{"formula": "Pd-Cu-Ni compound Pd₂Cu₃Ni₂", "sg": "R3m", "xc": "EAM (force field)", "unit cell volume (hexagonal axes) [Å³]": 266.4, "number of atoms in the cell": 21}
{"formula": "Ti-Ag-Cu compound Ti₂AgCu", "sg": "P4mm", "xc": "GGA-PBEsol", "volume of the unit cell [Å³]": 60.42, "number of atoms in the cell": 4, "volume per atom [Å³]": 15.11}
{"formula": "Y-Co compound Y₃Co₈", "sg": "Im3̄m", "xc": "r²SCAN", "conventional cell volume (44 atoms) [Å³]": 675.4}
{"formula": "Cu₂GeTe₂S", "sg": "Imm2", "xc": "r²SCAN", "unit cell volume (Z = 2) [Å³]": 285.1}
{"formula": "Al5PtNi2", "sg": "I4/mmm", "xc": "GGA-PBEsol", "cell volume [Å³]": 211.9, "number of formula units Z": 2}
{"formula": "W3Co", "sg": "Pm-3n", "xc": "r²SCAN", "unit cell volume (8 atoms) [Å³]": 117.9}
{"formula": "CuAlTe2", "sg": "Pmn21", "xc": "B1WC", "unit cell volume [Å³]": 215.0, "number of formula units Z": 2}
{"formula": "Fe-Mn compound FeMn", "sg": "Pmma", "xc": "r²SCAN", "remark": "doubtful", "cell volume V (4 atoms) [Å³]": 40.47}